Crystal; Space group; Theory; Result
cubic Hf15NbNi16Sn16; I-43m; r2SCAN; cell volume (Z = 2) 1788 Å³
MgCd2Se3; P63mc; PET-MAD-S 1.6 (machine-learned potential); "unit cell volume (12 atoms) 335.8 Å³; volume per atom 27.98 Å³"
monoclinic AgF5Mn; C2/c; r2SCAN; "unit cell volume 388.4 Å³; number of formula units Z 4; volume per atom 13.87 Å³"
rhombohedral Nb15O64SnSr24; R3m; r2SCAN; "unit cell volume (hexagonal axes, 312 atoms) 4905 Å³; volume per atom 15.72 Å³"
CuZnAs; P63mc; PET-OMat-S (machine-learned potential); unit cell volume (Z = 2) 111.0 Å³
Ge; Ia-3; Tersoff (force field); "unit-cell volume 335.6 Å³; number of atoms in the cell 16"
SrAgRhH6; F-43m; optB88-vdW; "cell volume 388.2 Å³; number of atoms in the cell 36"
tetragonal ClHTl2; P4/mbm; PBE; "conventional cell volume 206.3 Å³; number of formula units Z 2; volume per atom 25.78 Å³"